Simulation summary

At the a learned potential, harmonic, at constant volume, on a structure that the potential relaxed and DFT didn't level, Pt$_2$Cu$_2$Zn (I4/mmm) shows a constant-volume heat capacity C$_V$ at 298 K (MLIP, harmonic approximation) of 118.5 J/(mol K).
At the a learned potential, harmonic, at constant volume, on a structure that the potential relaxed and DFT didn't level, MgNi2P2 (I4/mmm) shows a constant-volume heat capacity C$_V$ at 298 K (MLIP, harmonic approximation) of 110.5 J/(mol K).
At the PET-MAD, harmonic, at constant volume, on a structure that the potential relaxed and DFT didn't level, In2S3 (Cm) (element: In) shows a constant-volume heat capacity C$_V$ at 298 K (MLIP, harmonic approximation) of 114.0 J/(mol K). When In2S3 (SOL-A) is measured, the heat capacity is 28.195 cal/(mol K) (298 K).
According to a learned potential, harmonic, at constant volume, on a structure that the potential relaxed and DFT didn't, the cesium sodium rhodium fluoride Cs2NaRhF6 (No. 225) has a constant-volume heat capacity C$_V$ at 298 K (MLIP, harmonic approximation) of 218 J/(mol K).
According to a learned potential, harmonic, at constant volume, on a structure that the potential relaxed and DFT didn't, Ca$_6$BiAsN$_2$ (P4/mmm) has a constant-volume heat capacity C$_V$ at 298 K (MLIP, harmonic approximation) of 224 J/(mol K).
At the PET-OMat, harmonic, at constant volume, on a structure that the potential relaxed and DFT didn't level, SrMo$_2$O$_4$ (P2$_1$/m) (element: Mo) shows a constant-volume heat capacity C$_V$ at 298 K (MLIP, harmonic approximation) of 140.7 J/(mol K).
At the a learned potential, harmonic, at constant volume, on a structure that the potential relaxed and DFT didn't level, LaPd3Be2 (P6/mmm) shows a constant-volume heat capacity C$_V$ at 298 K (MLIP, harmonic approximation) of 132.0 J/(mol K).
According to a learned potential, harmonic, at constant volume, on a structure that the potential relaxed and DFT didn't, BaVO$_3$F (Pnma) has a constant-volume heat capacity C$_V$ at 298 K (MLIP, harmonic approximation) of 117.0 J/(mol K).
At the a learned potential, harmonic, at constant volume, on a structure that the potential relaxed and DFT didn't level, InAlO$_3$ (R3m) shows a constant-volume heat capacity C$_V$ at 298 K (MLIP, harmonic approximation) of 88.0 J/(mol K).
According to a learned potential, harmonic, at constant volume, on a structure that the potential relaxed and DFT didn't, CsWO$_4$H (P2$_1$/c) has a constant-volume heat capacity C$_V$ at 298 K (MLIP, harmonic approximation) of 122.5 J/(mol K).
At the a learned potential, harmonic, at constant volume, on a structure that the potential relaxed and DFT didn't level, BaMg5Sb4 (I-4m2) (element: Ba) shows a constant-volume heat capacity C$_V$ at 298 K (MLIP, harmonic approximation) of 235 J/(mol K).
At the a learned potential, harmonic, at constant volume, on a structure that the potential relaxed and DFT didn't level, Sc$_3$RuRh$_2$Sn$_3$ (P$\bar{6}$2m) (element: Sn) shows a constant-volume heat capacity C$_V$ at 298 K (MLIP, harmonic approximation) of 212.4 J/(mol K).